Simulation summary

HSE06 run on La3AgMn4O12 in P2 finished: computed band gap = 0.00 eV
HSE06 run on HZO in Pc, No. 7, nearest-neighbor La_{Zr}–Sr_{Hf} pair, chemically ordered alloy (remark: the host may rearrange around La_Zr–Sr_Hf(+1); the host may rearrange around Sr_Hf(+1)) finished: binding energy E_b for (La_{Zr}–Sr_{Hf})¹⁺ formed from La_{Zr}⁰ + Sr_{Hf}¹⁺ (positive = bound) = 0.30 eV
r²SCAN+rVV10 run on CaRb2Te4U in P2/m, No. 10 finished: average volume per atom = 38.0 A^3/atom
r2SCAN run on Mo3Nb2 in P4/mmm, No. 123 finished: shear modulus of elasticity = 88.2 GPa, Young's modulus = 235 GPa, Poisson ratio (ν) = 0.33, density ρ = 9.55 g/cc, modulus of hydrostatic compression = 234 GPa, universal anisotropy factor A_U = 0.64
r²SCAN+rVV10 run on Ca6Se8Zr in Fm-3m, No. 225 finished: elastic stiffness constant C11 = 106 GPa, elastic stiffness constant C12 = 18.5 GPa, elastic stiffness constant C44 = 26.3 GPa
r²SCAN+rVV10 run on Na2SrHgSb2 in Pmc21 finished: average Bader charge of Na = 0.81 e, average Bader charge of Sr = 1.40 e, average Bader charge of Hg = -0.39 e, average Bader charge of Sb = -1.31 e
PET-MAD-S 1.6 (machine-learned potential) run on NbRu3TaW in P4mm, No. 99 finished: frequency of the lowest Γ-point optical mode (negative values denote imaginary frequencies) = 45.42 cm⁻¹
r²SCAN+rVV10 run on AgP2Se6Y in P-31c, No. 163 finished: phonon cut-off frequency ν_max = 470 cm⁻¹, phonon band center = 175 cm⁻¹, θ_D (from mean phonon frequency) = 335 K, max. phononic bandgap width = 122 cm⁻¹, ZPVE = 32.5 meV per atom, heat capacity per unit mass at constant volume and 298 K = 0.312 kJ/(kg K)
HSE06 run on F4LiZn in P2_1/c, No. 14 finished: computed E_g (direct) = 1.82 eV
r2SCAN run on C2NOTi4 in R-3m, No. 166 finished: electronic density of states at the Fermi level N(E_F) = 0.42 per eV per atom
r2SCAN run on Sr2SiS4 in P21 finished: density ρ = 3.18 g/cc, cohesive energy = 4.69 eV per atom [experiment: Sr2SiS4 (monoclinic, P21/m): density = 3.18 g/cm³ (direct density measurement)]
r2SCAN run on CuGa2Sc in Cmcm, No. 63 finished: volume-normalised absorption cross-section of a small spherical particle in water over 400–700 nm = 15 μm²/μm³, volume-normalised absorption cross-section of a small spherical particle in water over 700–1350 nm = 5.4 μm²/μm³
r2SCAN run on SrCaAgGa in F-43m finished: interband imaginary permittivity ε″ at 0.5 eV = 80, interband imaginary permittivity ε″ at 0.75 eV = 22, interband imaginary permittivity ε″ at 1 eV = 12, interband imaginary permittivity ε″ at 1.25 eV = 7.2, interband imaginary permittivity ε″ at 1.5 eV = 6.4, interband imaginary permittivity ε″ at 2 eV = 9.2
r2SCAN run on MoNi3 in P4/mmm finished: mean density of states in a window of roughly ±0.4 eV centred on E_F = 1.112 states/eV per atom
r²SCAN+rVV10 run on N5Ti6 in C2/m, No. 12 finished: shear modulus of elasticity = 164 GPa, Young's modulus = 404 GPa
r²SCAN with HSE06 band edges run on beta-dipotassium carbonate in C2/c, No. 15, Cl_{O} defect, 8f lattice site located at 0.17, 0.4, 0.69 finished: ZPL energy for electron capture by the +1 charge state = 3.08 eV, classical ΔE_b for nonradiative electron capture at charge +1 = 0.00 eV
r2SCAN run on Ca3Cu2 in P4/mbm, No. 127 finished: elastic stiffness constant C11 = 51.3 GPa, elastic stiffness constant C12 = 23.8 GPa, elastic stiffness constant C13 = 27.3 GPa, elastic stiffness constant C33 = 45.7 GPa, elastic stiffness constant C44 = 18.3 GPa, elastic stiffness constant C66 = 12.1 GPa
r²SCAN0 run on dimolybdenum nitride in I4_1/amd, No. 141 finished: isotropic shear modulus = 100 GPa, polycrystalline Young's modulus E = 275 GPa, orientation-averaged Poisson's ratio = 0.371, elastic tensor component C11 = 606 GPa, elastic tensor component C12 = 179 GPa, elastic tensor component C13 = 299 GPa [experiment: Mo2N (fcc, Fm-3m): Young's modulus = 401 GPa (film, nanoindentation)]
PBEsol run on MgO2Zn in C2/m, No. 12 finished: lattice parameter a = 9.956 Å, lattice constant b = 3.002 Å, lattice parameter c = 8.477 Å, density ρ = 5.291 g/cc, average nearest-neighbour interatomic distance = 2.106 Å, conventional unit cell angle β = 115.3 deg
r2SCAN run on Ba2InO6Pd in Fm-3m, No. 225 finished: average volume per atom = 13.9 A^3/atom
r²SCAN+D3(BJ)-ATM run on BrCaO6Tl in P312, No. 149, at the lattice parameters of CaTlO6I (remark: doubtful) finished: total (electronic + ionic) dielectric constant = 16.2
r²SCAN+rVV10 run on I6Na3Tm in C2, No. 5 finished: electron occupation of the 5d subshell per thulium atom = 1.8, electron occupation of the 5p subshell per iodine atom = 5.5, mean energy of the filled iodine 5p states measured from the valence band edge = -1.17 eV
r2SCAN run on Al3Cu7La2 in P2/m, No. 10 finished: reflectivity at 450 nm = 51 %, reflectivity at 550 nm = 49 %, reflectivity at 633 nm = 56 %, reflectivity at 650 nm = 59 %
r²SCAN+rVV10 shifted to the HSE06 gap run on RbTlAu2Se2 in Amm2 finished: refractive index n (λ → ∞) = 2.63, ε_inf = 6.90, index of refraction at 589 nm = 2.94, Δn(λ → ∞) = 0.313, birefringence at 589 nm = 0.353, direct absorption onset at α = 1 μm⁻¹ = 1.87 eV
PBEsol run on Hg2Li2PSb in R3m, No. 160, -1.5% [1-100] uniaxial strain finished: frequency of the lowest Γ-point optical mode (negative values denote imaginary frequencies) = 29.26 cm⁻¹
r²SCAN with HSE06 band edges run on Al6Cd4MoO16 in I-43m, No. 217, Vac_{O} defect, 24g position, fractional coordinates 0.14, 0.14, 0.57, growth environment where the defect forms most readily (remark: further charges may be stable) finished: defect formation energy of the +2 charge state for E_F at the valence band edge = -3.14 eV, defect formation energy of the +1 charge state for E_F at the valence band edge = -0.24 eV, defect formation energy of the 0 charge state for E_F at the valence band edge = 2.95 eV
r2SCAN run on Ac4F2O2Se3 in P-3m1, No. 164 finished: distance to the convex hull = 8 meV per atom, cohesive energy = 6.04 eV per atom, density ρ = 7.88 g/cc, formation energy per atom including spin-orbit coupling = -3.383 eV per atom
MACE-MPA-0 (machine-learned potential) run on CuGaNiSr in R3m, No. 160 finished: frequency of the lowest Γ-point optical mode (negative values denote imaginary frequencies) = 61.04 cm⁻¹
r2SCAN run on Ba2F5Ga3O16Te6 in P4/mbm, No. 127 finished: average electron effective mass = 0.61 m0
PBE+D3 run on tetragonal strontium molybdate (remark: the highest of several in any direction) finished: zone-center LO phonon frequency = 893 cm⁻¹
HSE06+SOC run on AlLa3O6 in Cmc2_1, No. 36, electrons in the conduction band finished: thermopower S with 1e+18 carriers/cm³ at 900 K = -750 μV/K, thermopower S with 1e+19 carriers/cm³ at 900 K = -551 μV/K, thermopower S with 1e+20 carriers/cm³ at 900 K = -355 μV/K, thermopower S with 1e+21 carriers/cm³ at 900 K = -166 μV/K
r²SCAN with HSE06 band edges run on sodium zinc phosphate in P2_1/c, No. 14, Na_{i} defect (remark: further charges may be stable) finished: ZPL position for hole capture by a center of charge 0 = 5.09 eV, reorganization energy for hole capture by the q = 0 defect = 2.14 eV, mean phonon energy of the q → q + 1 hole-capture transition with q = 0 = 51 meV, HR factor S, lower limit (h⁺ capture, charge state 0) = 41.9, classical barrier for nonradiative hole capture in charge state 0 = 1.01 eV, emission peak energy for radiative hole capture in charge state 0 = 2.95 eV